DFT results

Ir3Se2Te4 (space group C2/m), (110) face, 3.9-Å-thick slab by N12 -> work function 4.39 eV
MgRh6As4 (space group P-6m2), (10-10) surface, ending in half a plane of Mg over Rh by r2SCAN meta-GGA -> work function 4.10 eV
LaZnGa (space group P63/mmc), (10-10) surface, ending in 2 La over ZnGa by r2SCAN meta-GGA -> work function 2.38 eV
Ag8Ga (space group I4/mmm), (110) surface, 12.1 Å film by GGA-PBEsol -> work function 4.32 eV
CaLa2C (space group P-3m1), (10-11) face, outermost layer Ca, subsurface La by r2SCAN meta-GGA -> work function 2.64 eV
LaPdSi (space group P63/mmc), (11-20) surface, 8.4 Å film by r2SCAN+rVV10+SOC -> work function 3.83 eV
Ca2BiMnO6 (space group P21/c), (011) face by r2SCAN meta-GGA -> work function 3.79 eV
Cu3Au-type HfRh3, (110) face, outermost layer HfRh, subsurface 2 Rh by r2SCAN meta-GGA -> work function 4.00 eV
Sc2AlSi2 (space group P4/mbm), (100) face, outermost layer a half layer of Al, subsurface Si by r2SCAN meta-GGA -> work function 4.26 eV
TiPt2 (space group Immm), (015) face by r2SCAN meta-GGA -> work function 4.84 eV
Ni7B3 (space group P63mc), (10-11) surface, ending in 3 Ni over Ni by r2SCAN meta-GGA -> work function 4.65 eV
PdZrAs2 (space group P4/nmm), (100) face, 13.5-Å-thick slab by GGA-PBEsol -> work function 4.53 eV
Ru2IrSi3 (space group P4/mmm), (110) face, 8.3-Å-thick slab by HSEsol -> work function 5.05 eV
Ti2Rh4Ni2B (space group I4/mmm), (101) surface, 17.7 Å film by r2SCAN+rVV10 -> work function 5.34 eV
Pt7Al (space group P4/mbm), (101) surface by r2SCAN meta-GGA -> work function 5.24 eV
Pt2Pd2Sn (space group C2/m), (110) face, 10.2-Å-thick slab by r2SCAN meta-GGA -> work function 4.84 eV